Calculated properties

kagome-staircase Ni3V2O8 / optB88-vdW / unit-cell volume (52 atoms) 554.3 Å³ / volume per atom 10.66 Å³
Mg5CdO6 [P2/m, monoclinic] / GGA-PBEsol / cell volume V (12 atoms) 120.3 Å³
NaAl(CN2)2 [Pbcn] / r²SCAN / volume of the conventional unit cell 347.8 Å³ / number of formula units Z 4 / volume per atom 10.87 Å³
MgZnS2 [P3m1, trigonal] / r²SCAN / unit-cell volume 84.25 Å³ / number of atoms in the cell 4